Simulation summary

Task: estimate the DFT (r2SCAN) result for Ni6AlSi (space group P4/mmm).
Answer: unit cell volume 85.20 Å³ and number of formula units Z 1

Task: estimate the r²SCAN+rVV10 result for potassium fluoride (space group P6_3/mmc).
Answer: unit cell volume 147.3 Å³, number of formula units Z 4 and volume per atom 18.41 Å³

Q: What does PET-OMat-S (machine-learned potential) give for Sr4Ca2SnGeTe8 (space group C2/m)?
A: The unit cell volume is 1116 Å³ and the number of formula units Z is 2.

Q: What does vdW-DF3-opt2 give for the Mg-Rh-Au compound Mg4RhAu (space group Cmmm)?
A: The unit cell volume (Z = 2) is 213.3 Å³.